Computed values

Calculations on CaGa₂Al₂ (space group P4/nmm, No. 129) with r2SCAN+SOC yield a unit-cell volume of 200.6 Å³ and a number of formula units Z of 2.

With optB86b-vdW, we obtain for ScAlCO (space group P6₃mc, No. 186) a unit-cell volume (8 atoms) of 92.96 Å³ and a volume per atom of 11.62 Å³.

With r2SCAN meta-GGA, we obtain for Pd2O (space group Pn-3m) a unit-cell volume of 89.58 Å³ and a number of formula units Z of 2.

Calculations on SnHfSiO₆ (space group P2, No. 3) with MACE-MPA-0 (machine-learned potential) yield a unit-cell volume (9 atoms) of 182.0 Å³ and a volume per atom of 20.22 Å³.

Calculations on Zn₂OF₂ (space group C2/c, No. 15) with rev-vdW-DF2 yield a unit-cell volume of 238.2 Å³ and a number of formula units Z of 4.

Calculations on Mg₃ZnGe₄O₁₂ (space group C2, No. 5) with rigid-ion Morse (force field) yield a unit-cell volume (40 atoms) of 457.6 Å³ and a volume per atom of 11.44 Å³.

Calculations on Li₂PbGeS₄ (space group I4̄2m, No. 121) with DFT-LDA yield a unit-cell volume (16 atoms) of 317.4 Å³.

Calculations on Fe₃Co₂Si₂ (space group P4̄m2, No. 115) with r2SCAN meta-GGA yield a unit-cell volume (Z = 1) of 82.18 Å³.

With r2SCAN meta-GGA, we obtain for Cs₂ThBr₅I (space group I4mm, No. 107) a unit-cell volume of 760.9 Å³ and a number of atoms in the cell of 18.

With DFT (PBEsol), we obtain for Pt₃Ni₃Mg₂ (space group Pmmm, No. 47) a unit-cell volume (Z = 1) of 107.2 Å³ and a volume per atom of 13.40 Å³.

Calculations on orthorhombic gadolinium manganite with r2SCAN+U yield a unit-cell volume (Z = 4) of 233.2 Å³.

With DFT (PBEsol), we obtain for TiW₂ (space group I4/mmm, No. 139) a unit-cell volume (6 atoms) of 93.61 Å³ and a volume per atom of 15.60 Å³.

Calculations on CuAgP₂N₄ (space group I4̄, No. 82) with SOGGA yield a unit-cell volume (16 atoms) of 162.2 Å³ and a volume per atom of 10.14 Å³.

With r2SCAN meta-GGA, we obtain for Zr₂InC MAX phase a unit-cell volume (8 atoms) of 147.3 Å³ and a volume per atom of 18.41 Å³.

Calculations on MoSi2-type Zr2Pd (space group I4/mmm) with PET-MAD-S 1.6 (machine-learned potential) yield a unit-cell volume (6 atoms) of 120.7 Å³ and a volume per atom of 20.12 Å³.

With DFT-LDA, we obtain for cesium dichloroiodide (space group R3̄m, No. 166) a unit-cell volume (hexagonal axes) of 374.6 Å³ and a number of formula units Z of 3.

With DFT (PBEsol), we obtain for Ba₄AsBr₄Cl (space group Immm, No. 71) a unit-cell volume (20 atoms) of 755.1 Å³.

Calculations on Ti3Rh4Ni (space group P4/mmm) with r2SCAN meta-GGA yield a unit-cell volume (Z = 1) of 112.7 Å³.

Calculations on InGaS₂ (space group P6̄m2, No. 187) with MACE-MPA-0+D3(BJ) (machine-learned potential) yield a unit-cell volume of 194.3 Å³, a number of formula units Z of 2 and a volume per atom of 24.29 Å³.

With r2SCAN meta-GGA, we obtain for AuAl₃ (space group P6₃/mmc, No. 194) a unit-cell volume (Z = 2) of 140.5 Å³.

With r2SCAN meta-GGA, we obtain for beryllium diphosphide (space group P4₁2₁2, No. 92) a unit-cell volume (Z = 8) of 393.8 Å³.

With r2SCAN+rVV10, we obtain for spinel ZnCr₂Se₄ a unit-cell volume of 1154 Å³ and a number of formula units Z of 8.

Calculations on La₂Yb₂Te₅ (space group C2/m, No. 12) with r2SCAN+rVV10 yield a unit-cell volume of 645.8 Å³ and a number of atoms in the cell of 18.

Calculations on HgTiNSb (space group P3m1) with DFT (PBE) yield a unit-cell volume of 97.83 Å³ and a number of atoms in the cell of 4.

Calculations on Zn3HgSSe2Te (space group Pm) with PET-OMAD-S (machine-learned potential) yield a unit-cell volume of 195.3 Å³ and a number of formula units Z of 1.

With DFT (PBEsol), we obtain for Zn₂HgO₃ (space group C2/m, No. 12) a unit-cell volume (Z = 2) of 143.3 Å³.

Calculations on chalcopyrite CuBSe2 (space group I-42d) with r2SCAN+rVV10 yield a unit-cell volume of 267.7 Å³ and a number of formula units Z of 4.

With MS0, we obtain for Hf₂ZrAl₆ (space group P6/mmm, No. 191) a unit-cell volume (Z = 1) of 158.3 Å³.

With DFT (PBEsol), we obtain for Ca₅SSe₄ (space group Immm, No. 71) a unit-cell volume of 493.5 Å³, a number of formula units Z of 2 and a volume per atom of 24.68 Å³.

With r2SCAN+SOC, we obtain for RuLiZn2 (space group Fm-3m) a unit-cell volume (16 atoms) of 211.0 Å³.

Calculations on Zn₂BiSb₃ (space group P4₁, No. 76) with r2SCAN+rVV10 yield a unit-cell volume (24 atoms) of 755.5 Å³ and a volume per atom of 31.48 Å³.

Calculations on Hf₂₆Fe (space group I23, No. 197) with r2SCAN meta-GGA yield a unit-cell volume (54 atoms) of 1180 Å³ and a volume per atom of 21.85 Å³.